- AgGa₂La₂ (C2/m, no. 12): r2SCAN PDOS(EF) of lanthanum 5d orbitals per eV per atom of La 0.84, PDOS(EF) of lanthanum 4f orbitals per eV per atom of La 0.097, PDOS(EF) of silver 4d orbitals per eV per atom of Ag 0.066, PDOS(EF) of gallium 4s orbitals per eV per atom of Ga 0.016, PDOS(EF) of gallium 4p orbitals per eV per atom of Ga 0.61
- In₃Ir₂La₃ (C2/m, no. 12): r2SCAN PDOS(EF) of lanthanum 5d orbitals per eV per atom of La 0.43, PDOS(EF) of lanthanum 4f orbitals per eV per atom of La 0.074, PDOS(EF) of iridium 5d orbitals per eV per atom of Ir 0.27, PDOS(EF) of indium 5s orbitals per eV per atom of In 0.036, PDOS(EF) of indium 5p orbitals per eV per atom of In 0.40
- Os2B3 (P63/mmc): r2SCAN PDOS(EF) of osmium 5d orbitals per eV per atom of Os 0.31, PDOS(EF) of boron 2p orbitals per eV per atom of B 0.049
- AgCaMnP (P4/nmm, no. 129): r2SCAN PDOS(EF) of calcium 3d orbitals per eV per atom of Ca 0.39, PDOS(EF) of manganese 3d orbitals per eV per atom of Mn 1.07, PDOS(EF) of silver 4d orbitals per eV per atom of Ag 0.032, PDOS(EF) of phosphorus 3p orbitals per eV per atom of P 0.086
- Pt₂SnY (Cmcm, no. 63): r2SCAN PDOS(EF) of yttrium 4d orbitals per eV per atom of Y 0.29, PDOS(EF) of platinum 5d orbitals per eV per atom of Pt 0.19, PDOS(EF) of tin 5s orbitals per eV per atom of Sn 0.043, PDOS(EF) of tin 5p orbitals per eV per atom of Sn 0.34
- Al₁₂GeMg₁₆ (Cm, no. 8): r2SCAN PDOS(EF) of aluminum 3p orbitals per eV per atom of Al 0.33, PDOS(EF) of germanium 4s orbitals per eV per atom of Ge 0.12, PDOS(EF) of germanium 4p orbitals per eV per atom of Ge 0.41
- BaPt2In3 (C2/m): r2SCAN PDOS(EF) of barium 5d orbitals per eV per atom of Ba 0.38, PDOS(EF) of platinum 5d orbitals per eV per atom of Pt 0.21, PDOS(EF) of indium 5s orbitals per eV per atom of In 0.057, PDOS(EF) of indium 5p orbitals per eV per atom of In 0.37
- N₂NiY₂ (I4/mmm, no. 139): r2SCAN PDOS(EF) of yttrium 4d orbitals per eV per atom of Y 0.059, PDOS(EF) of nickel 3d orbitals per eV per atom of Ni 0.27, PDOS(EF) of nitrogen 2p orbitals per eV per atom of N 0.11
- BaHfZn4 (P6/mmm): r2SCAN PDOS(EF) of barium 5d orbitals per eV per atom of Ba 1.07, PDOS(EF) of hafnium 5d orbitals per eV per atom of Hf 1.07, PDOS(EF) of zinc 3d orbitals per eV per atom of Zn 0.012
- Mg₂Ni₃Zn (P6₃/mmc, no. 194): r2SCAN PDOS(EF) of nickel 3d orbitals per eV per atom of Ni 0.83, PDOS(EF) of zinc 3d orbitals per eV per atom of Zn 0.021
- Ba₄In₅SnSr (P6̄m2, no. 187): r2SCAN PDOS(EF) of barium 5d orbitals per eV per atom of Ba 0.30, PDOS(EF) of strontium 4d orbitals per eV per atom of Sr 0.14, PDOS(EF) of indium 5s orbitals per eV per atom of In 0.020, PDOS(EF) of indium 5p orbitals per eV per atom of In 0.27, PDOS(EF) of tin 5s orbitals per eV per atom of Sn 0.005, PDOS(EF) of tin 5p orbitals per eV per atom of Sn 0.43
- Sc₂Y (Cmcm, no. 63): r2SCAN PDOS(EF) of yttrium 4d orbitals per eV per atom of Y 0.75, PDOS(EF) of scandium 3d orbitals per eV per atom of Sc 0.81
- Sr3RhCu3 (C2/m): r2SCAN PDOS(EF) of strontium 4d orbitals per eV per atom of Sr 0.37, PDOS(EF) of rhodium 4d orbitals per eV per atom of Rh 0.40, PDOS(EF) of copper 3d orbitals per eV per atom of Cu 0.075
- Ni2Ge (P4/nmm): r2SCAN PDOS(EF) of nickel 3d orbitals per eV per atom of Ni 0.26, PDOS(EF) of germanium 4s orbitals per eV per atom of Ge 0.049, PDOS(EF) of germanium 4p orbitals per eV per atom of Ge 0.16
- Al₄LaNi₂Sc (Amm2, no. 38): r2SCAN PDOS(EF) of lanthanum 5d orbitals per eV per atom of La 1.06, PDOS(EF) of lanthanum 4f orbitals per eV per atom of La 0.066, PDOS(EF) of scandium 3d orbitals per eV per atom of Sc 0.96, PDOS(EF) of nickel 3d orbitals per eV per atom of Ni 0.29, PDOS(EF) of aluminum 3p orbitals per eV per atom of Al 0.42
- CaGaSc (P4/nmm, no. 129): r2SCAN PDOS(EF) of calcium 3d orbitals per eV per atom of Ca 0.046, PDOS(EF) of scandium 3d orbitals per eV per atom of Sc 0.080, PDOS(EF) of gallium 4s orbitals per eV per atom of Ga 0.001, PDOS(EF) of gallium 4p orbitals per eV per atom of Ga 0.26
- Ag8Au2Zn3 (P-1): r2SCAN PDOS(EF) of silver 4d orbitals per eV per atom of Ag 0.041, PDOS(EF) of gold 5d orbitals per eV per atom of Au 0.069, PDOS(EF) of zinc 3d orbitals per eV per atom of Zn 0.005
- Co₃RuY₂ (R3̄m, no. 166): r2SCAN PDOS(EF) of yttrium 4d orbitals per eV per atom of Y 0.27, PDOS(EF) of cobalt 3d orbitals per eV per atom of Co 0.59, PDOS(EF) of ruthenium 4d orbitals per eV per atom of Ru 0.36
- Cu₂NiSe₄ (P1̄, no. 2): r2SCAN PDOS(EF) of copper 3d orbitals per eV per atom of Cu 0.29, PDOS(EF) of nickel 3d orbitals per eV per atom of Ni 0.53, PDOS(EF) of selenium 4p orbitals per eV per atom of Se 0.53
- IrPd4Pt4 (I4/mmm): r2SCAN PDOS(EF) of iridium 5d orbitals per eV per atom of Ir 2.24, PDOS(EF) of palladium 4d orbitals per eV per atom of Pd 1.11, PDOS(EF) of platinum 5d orbitals per eV per atom of Pt 1.29
- LaPdGa11 (C2/m): r2SCAN PDOS(EF) of lanthanum 5d orbitals per eV per atom of La 0.44, PDOS(EF) of lanthanum 4f orbitals per eV per atom of La 0.19, PDOS(EF) of palladium 4d orbitals per eV per atom of Pd 0.18, PDOS(EF) of gallium 4s orbitals per eV per atom of Ga 0.098, PDOS(EF) of gallium 4p orbitals per eV per atom of Ga 0.23
- Ba4Pd3Zn (Pmm2): r2SCAN PDOS(EF) of barium 5d orbitals per eV per atom of Ba 0.67, PDOS(EF) of palladium 4d orbitals per eV per atom of Pd 0.090, PDOS(EF) of zinc 3d orbitals per eV per atom of Zn 0.006
- ordered RhSb₀.₅As₀.₅ (Pmc2₁, no. 26): r2SCAN PDOS(EF) of rhodium 4d orbitals per eV per atom of Rh 0.50, PDOS(EF) of antimony 5s orbitals per eV per atom of Sb 0.049, PDOS(EF) of antimony 5p orbitals per eV per atom of Sb 0.21, PDOS(EF) of arsenic 4s orbitals per eV per atom of As 0.099, PDOS(EF) of arsenic 4p orbitals per eV per atom of As 0.21
- CuAgAu (P21/m): r2SCAN PDOS(EF) of copper 3d orbitals per eV per atom of Cu 0.093, PDOS(EF) of silver 4d orbitals per eV per atom of Ag 0.039, PDOS(EF) of gold 5d orbitals per eV per atom of Au 0.068